Y2RuCu in Fm-3m, (111) face
functional: DFT (r2SCAN)
non-dissociative CH4 adsorption energy with the r2SCAN functional: -0.20 eV

AgMnPtO6 in C2/c
functional: DFT (r2SCAN)
hull distance: 125 meV per atom
cohesive energy per atom: 4.01 eV atom⁻¹
ρ_calc: 7.55 g/cm3
formation energy per atom including spin-orbit coupling: -0.821 eV atom⁻¹